Simulation summary

Compound  Symmetry  Case  Theory  Remark  Result
MgTi2Ir  Fm-3m  -  optPBE-vdW  without LO-TO splitting  top zone-centre optical mode 324 cm-1
Hf6Fe5Ga  Immm  -  r²SCAN  -  Ga 4p orbital occupancy per atom 2.6; normalized first moment of the occupied Ga 4p projected density of states about EF -2.92 eV
Bi2Se2S  Pnma  -  r2SCAN+rVV10  -  me* along a 0.24 mₑ; effective mass of electrons along the crystallographic c axis 0.68 mₑ; electron effective mass along b 0.99 mₑ
Ca4Cr7Al51  P-3m1  -  r²SCAN  -  bulk modulus K 81 GPa
V8Al  I4/mmm  -  r²SCAN  -  calculated bandgap 0.00 eV
Fe4CoSe8  C2/m  -  PBEsol+DMFT  -  maximum dynamically screened moment of a d shell in the paramagnetic state 1.597 μB; maximum instantaneous local moment of a d shell 2.291 μB; quasiparticle mass enhancement 2.707
a-Si84C16 (at.%, mass density 2.512 g cm⁻³)  -  -  r2SCAN+rVV10  a learned potential made the glass  harmonic lattice specific heat CV at 100 K 0.261 kJ/(kg K); harmonic lattice specific heat CV at 150 K 0.431 kJ/(kg K); harmonic lattice specific heat CV at 200 K 0.563 kJ/(kg K); harmonic lattice specific heat CV at 250 K 0.660 kJ/(kg K); harmonic lattice specific heat CV at room temperature 0.730 kJ/(kg K); harmonic lattice specific heat CV at 400 K 0.818 kJ/(kg K)
La6N3SeS2  C2/m  (100) surface, ending in La over NS  r²SCAN  -  Δz of surface La (positive away from the slab center) -0.12 Å
PbO2  Pnma  -  r²SCAN  -  DOS at the Fermi level 0.015 per eV per atom
Nd2Zn5Pb  Cmcm  -  r²SCAN  -  reflectance at 450 nm 56 %; reflectance at 550 nm 51 %; reflectance at 633 nm 50 %; reflectance at 650 nm 52 %
ZrTi3N4  Cmmm  -  r²SCAN  -  volume 10.2 Å^3/atom
VCrAs4  Cm  -  HSE06  -  calculated bandgap 0.00 eV